Task: estimate the r2SCAN result for AgC$_5$N$_6$H$_3$ (#14) (ε = +2.4% along [001], all other strain components zero).
Answer: frequency of the lowest Γ-point optical mode (negative values denote imaginary frequencies) 17.63 cm⁻¹, ⟨ε$_∞$⟩ 3.423 and directionally averaged long-wavelength refractive index 1.850